Computed values

SrNiSb in P-6m2 by r2SCAN meta-GGA => magnetic moment per formula unit 0.00 μB
manganese mercury selenide (MnHgSe2) in R-3m by HSE06 hybrid DFT => magnetic moment 3.0 μB per formula unit
lanthanum cobalt germanide (LaCoGe3) in I4mm by r2SCAN meta-GGA => net moment m per formula unit 0.00 μB
samarium nitride (SmN) in Fm-3m by r2SCAN meta-GGA (remark: 4f moments left out) => total magnetic moment per formula unit 0.00 μB
yttrium cobalt silicide (YCoSi2) in Cmcm by r2SCAN meta-GGA => magnetic moment 0.00 μB per formula unit
lanthanum rhodium aluminum germanide (LaRh6AlGe3) in P-6m2 by r2SCAN meta-GGA => total spin moment per formula unit 0.00 μB
Sr2Bi2O2Te3 in C2/m by HSE06+D3 => magnetic moment per formula unit 0.00 μB
Ba2GdNbO6 double perovskite in I4/m by BLYP => total magnetic moment 7.0 μB/formula unit
BaCu2Si2O7 in Pnma by r2SCAN meta-GGA => total spin moment 0.00 μB per formula unit
copper tin oxide (CuSn3O4) in P4/mmm by GGA-PBE (remark: another spin order may be lower) => total spin moment 0.76 μB per formula unit
gadolinium osmium silicide (GdOs2Si2) in I4/mmm by PBEsol+SOC => total spin moment 7.00 μB per formula unit
Gd2ZrO5 in P21/c by HSE06 hybrid DFT (remark: the magnetic order is undecided) => net magnetic moment 0.00 μB/formula unit
calcium antimonide (Ca5Sb3) in P63/mcm by r2SCAN meta-GGA (remark: the magnetic order is undecided) => total spin moment 0.94 μB per formula unit
nickel scandium oxide (NiScO3) in P21/c by r²SCAN+U => net magnetic moment 1.0 μB per formula unit
stibioclaudetite (SbAsO3) by HSE06+D3 => total magnetic moment per formula unit 0.00 μB
In2NbO3 in Cmcm by r2SCAN meta-GGA => magnetic moment 0.00 μB per formula unit